Calculated properties

r2SCAN+rVV10 run on LiCu2SbS4 (space group I-42m) finished: volume of the unit cell = 316.6 Å³, number of formula units Z = 2
DFT (PBEsol) run on Mg2HfZrIr2Ga2 (space group P-4m2) finished: volume of the unit cell = 134.4 Å³, number of atoms in the cell = 8